Task: estimate the HSE06 result for tetragonal AuCuIn$_2$Te$_4$ (I$\bar{4}$2m).
Answer: unit cell volume 507.8 Å³ and number of formula units Z 2

Q: What does PET-MAD-S 1.6 (machine-learned potential) give for ScInN2 (P3m1)?
A: The unit cell volume (4 atoms) is 59.86 Å³.

Q: What does PBEsol give for rhombohedral Ti$_3$VC$_2$N$_2$ (R$\bar{3}$m)?
A: The volume of the conventional unit cell (hexagonal axes) is 223.2 Å³, the number of atoms in the cell is 24 and the volume per atom is 9.298 Å³.

Task: estimate the PET-OMat-S (machine-learned potential) result for wurtzite-derived orthorhombic ZnSnN$_2$ (Pna2$_1$).
Answer: unit cell volume 223.1 Å³ and number of formula units Z 4

Q: What does r2SCAN+rVV10 give for tetragonal NdFeSi$_3$ (I4mm)?
A: The unit cell volume (Z = 2) is 163.1 Å³.

Q: What does HSE06 give for tetragonal NbNi$_6$Sn (P4/mmm)?
A: The volume of the conventional unit cell is 97.86 Å³ and the number of atoms in the cell is 8.

Q: What does LDA give for orthorhombic SnPbGe$_4$ (Imm2)?
A: The cell volume V is 323.8 Å³, the number of formula units Z is 2 and the volume per atom is 26.99 Å³.

Task: estimate the MS0 result for hexagonal Hf$_2$N$_2$Se (P6$_3$/mmc).
Answer: volume of the conventional unit cell 147.4 Å³, number of formula units Z 2 and volume per atom 14.74 Å³

Q: What does vdW-DF give for monoclinic Li$_2$Mn$_3$SbO$_8$ (C2/m)?
A: The volume of the unit cell (Z = 2) is 327.7 Å³ and the volume per atom is 11.70 Å³.

Q: What does r2SCAN give for rhombohedral Hf$_2$WSiO$_8$ (R3m)?
A: The unit cell volume (hexagonal axes, 36 atoms) is 916.0 Å³.

Task: estimate the PBEsol result for tetragonal LiLaGa$_6$ (P4/mmm).
Answer: unit-cell volume (Z = 1) 148.4 Å³ and volume per atom 18.56 Å³

Q: What does LDA give for cubic Ba$_6$SnO$_8$ (Fm$\bar{3}$m)?
A: The unit cell volume is 1204 Å³, the number of formula units Z is 4 and the volume per atom is 20.07 Å³.

Task: estimate the BEEF-vdW result for CsKPt3Se4 (Fmm2).
Answer: unit-cell volume 1085 Å³, number of formula units Z 4 and volume per atom 30.13 Å³

Q: What does r2SCAN give for triclinic PdAg$_2$Au$_2$ (P$\bar{1}$)?
A: The cell volume V is 168.8 Å³ and the number of formula units Z is 2.

Task: estimate the MACE-MPA-0 (machine-learned potential) result for tetragonal GeO$_2$ (I4$_1$/amd).
Answer: unit cell volume 130.1 Å³ and number of atoms in the cell 12

Q: What does r2SCAN give for orthorhombic SrAg$_5$Ga$_7$ (Imm2)?
A: The unit cell volume (26 atoms) is 483.6 Å³.

Q: What does revTPSS give for orthorhombic Ca$_2$IrPtN$_2$ (Pmmm)?
A: The cell volume V (6 atoms) is 99.85 Å³.

Q: What does r2SCAN+U+rVV10 give for orthorhombic MgMnF$_4$ (Pnc2)?
A: The volume of the unit cell (Z = 2) is 140.2 Å³.

Task: estimate the r2SCAN result for Fe2CoNi8 (C2/m).
Answer: volume of the conventional unit cell 236.3 Å³, number of atoms in the cell 22 and volume per atom 10.74 Å³

Task: estimate the HISS result for monoclinic Sn$_5$Se$_7$ (C2/m).
Answer: volume of the unit cell (Z = 2) 656.2 Å³

Task: estimate the MS1 result for tetragonal RuRhNi$_3$Al$_5$ (P4mm).
Answer: volume of the conventional unit cell 123.7 Å³ and number of formula units Z 1

Task: estimate the r2SCAN+rVV10 result for tetragonal Cs$_2$YbCdBi$_2$ (P$\bar{4}$m2).
Answer: volume of the conventional unit cell 239.6 Å³, number of formula units Z 1 and volume per atom 39.93 Å³

Q: What does r2SCAN+D3(BJ) give for In6MoO12 (R-3)?
A: The volume of the unit cell (hexagonal axes, 57 atoms) is 695.2 Å³.

Q: What does vdW-DF2 give for monoclinic Sc$_3$GaSb$_4$Se$_4$Te$_8$ (Pm) (remark: doubtful: this method may have relaxed the cell to another structure than the given one)?
A: The volume of the conventional unit cell (Z = 1) is 677.4 Å³ and the volume per atom is 33.87 Å³.

Task: estimate the r2SCAN result for rhombohedral Y$_4$AgHg$_2$In (R$\bar{3}$m).
Answer: unit cell volume (hexagonal axes) 609.3 Å³ and number of formula units Z 3

Q: What does TM give for Rh2NiInB (#123)?
A: The volume of the conventional unit cell (5 atoms) is 65.18 Å³.

Q: What does optB86b-vdW give for orthorhombic PtGe$_2$ (Cmce)?
A: The unit cell volume is 210.5 Å³ and the number of formula units Z is 4.

Q: What does r2SCAN give for MnGa (Pmma)?
A: The volume of the unit cell is 57.04 Å³ and the number of formula units Z is 2.

Q: What does r2SCAN give for rhombohedral RhPd$_7$ (R$\bar{3}$m)?
A: The cell volume (hexagonal axes, 24 atoms) is 356.9 Å³ and the volume per atom is 14.87 Å³.

Q: What does LDA give for tetragonal Sc$_3$Al$_2$N$_5$ (I4/mmm)?
A: The cell volume is 198.7 Å³ and the number of formula units Z is 2.

Q: What does r2SCAN give for LiGa4Al12As16 (I-43m)?
A: The volume of the conventional unit cell is 1481 Å³, the number of formula units Z is 2 and the volume per atom is 22.44 Å³.

Task: estimate the r2SCAN result for monoclinic NiCu$_5$ (P2/m).
Answer: cell volume V 67.35 Å³ and number of formula units Z 1